- AgCNH2S2 (I-42d), hole carriers: HSE06 + spin-orbit coupling Seebeck coefficient at 900 K (doping 1e+18 per cm³) 808 μV/K, Seebeck coefficient at 900 K (doping 1e+19 per cm³) 610 μV/K, Seebeck coefficient at 900 K (doping 1e+20 per cm³) 412 μV/K, Seebeck coefficient at 900 K (doping 1e+21 per cm³) 212 μV/K